Simulation summary

Formula	Symmetry	Method	Result
CsBa(CO3)2	C2/c	r²SCAN	ρλ along the worst axis 181 ×10⁻¹⁶ Ω m²; degree of transport spin polarisation -100 %
Zr5Pb3S	P63/mcm	r²SCAN	ρλ along the worst axis 42.9 ×10⁻¹⁶ Ω m²
SrAu4Ga2Sn	R-3m	r²SCAN	ρλ along the worst axis 82.8 ×10⁻¹⁶ Ω m²
Ti2Pd6Au	C2/m	r²SCAN	ρλ along the worst axis 21.4 ×10⁻¹⁶ Ω m²
CaRh2GeSi	I4mm	r²SCAN	ρλ along the worst axis 20.0 ×10⁻¹⁶ Ω m²
Sc2Mn3Ru	C2/m	r²SCAN	ρλ along the worst axis 21.0 ×10⁻¹⁶ Ω m²; degree of transport spin polarisation 19 %
Ba2Pt4AuGe3	P-4m2	r²SCAN	ρλ along the worst axis 41.1 ×10⁻¹⁶ Ω m²
PrCu2Sn2	P4/nmm	r²SCAN	ρλ along the worst axis 24.7 ×10⁻¹⁶ Ω m²
Ca2Rh5Ga2Sn	P4/mbm	r²SCAN	ρλ along the worst axis 38.4 ×10⁻¹⁶ Ω m²
ScZrRu	Ima2	r²SCAN	ρλ along the worst axis 15.8 ×10⁻¹⁶ Ω m²
SrPtAuAl5	Imm2	r²SCAN	ρλ along the worst axis 19.8 ×10⁻¹⁶ Ω m²
LaAuAl	P-6m2	r²SCAN	ρλ along the worst axis 27.6 ×10⁻¹⁶ Ω m²
BaMgPdSn2	P4/nmm	r²SCAN	ρλ along the worst axis 37.7 ×10⁻¹⁶ Ω m²
ordered Sr0.75Ca0.25Ag	Pm	r²SCAN	ρλ along the worst axis 29.0 ×10⁻¹⁶ Ω m²
MgAgZn2	I-4m2	r²SCAN	ρλ along the worst axis 11.3 ×10⁻¹⁶ Ω m²
Nb2PtSe6	C2/m	r2SCAN+rVV10	ρλ along the worst axis 109 ×10⁻¹⁶ Ω m²
MnCoP6	C2/m	r²SCAN	ρλ along the worst axis 46.4 ×10⁻¹⁶ Ω m²; degree of transport spin polarisation -64 %
Mg8Ag2In	Imm2	r²SCAN	ρλ along the worst axis 18.1 ×10⁻¹⁶ Ω m²
LaPt2In	Amm2	r²SCAN	ρλ along the worst axis 87.1 ×10⁻¹⁶ Ω m²
La6FeAs2	P-62m	r2SCAN+rVV10	ρλ along the worst axis 36.2 ×10⁻¹⁶ Ω m²
NaMnUSe4	Imma	r2SCAN+rVV10	ρλ along the worst axis 227 ×10⁻¹⁶ Ω m²; degree of transport spin polarisation 100 %
Pd2CuSn	Pmma	r²SCAN	ρλ along the worst axis 11.3 ×10⁻¹⁶ Ω m²
TiGaAl	Cmcm	r²SCAN	ρλ along the worst axis 22.8 ×10⁻¹⁶ Ω m²
K3Pt2S4	Cmcm	r2SCAN+rVV10	ρλ along the worst axis 667 ×10⁻¹⁶ Ω m²; degree of transport spin polarisation -94 %
Mn8PoO16	P-1	r2SCAN+U	ρλ along the worst axis 172 ×10⁻¹⁶ Ω m²; degree of transport spin polarisation 100 %
Sr2Ni5Ge4	C2/m	r²SCAN	ρλ along the worst axis 45.7 ×10⁻¹⁶ Ω m²
Bi3TeO7	C2221	r²SCAN	ρλ along the worst axis 347 ×10⁻¹⁶ Ω m²
Mg2RuRhAs2	Ibam	r²SCAN	ρλ along the worst axis 27.1 ×10⁻¹⁶ Ω m²
La8CuIn2	C2/m	r²SCAN	ρλ along the worst axis 39.9 ×10⁻¹⁶ Ω m²
Zr3Cu6Ga5	Immm	r²SCAN	ρλ along the worst axis 34.5 ×10⁻¹⁶ Ω m²
YZnGa	P63/mmc	r²SCAN	ρλ along the worst axis 33.1 ×10⁻¹⁶ Ω m²
Nb2CuAs	P2_1/m	r²SCAN	ρλ along the worst axis 43.0 ×10⁻¹⁶ Ω m²